HSE06+SOC gives the interface of AlAs1−xSbx (x = 0.5) with InxAl1−xAs (x = 0.5) (substrate: InP(001)) an electron barrier from the first layer into the second of -0.400 eV, a hole barrier from the first layer into the second of 0.263 eV, a computed first layer's gap of 1.566 eV and a computed second layer's gap of 1.429 eV.
HSE06+SOC gives the interface of GaN with AlxGa1−xN (x = 0.25) (substrate: GaN(10−10)) an electron barrier from the first layer into the second of 0.243 eV, a computed first layer's gap of 3.222 eV and a computed second layer's gap of 3.620 eV. Measurements on the interface of GaN with Al0.25Ga0.75N find a conduction band offset of 0.36 eV (in size).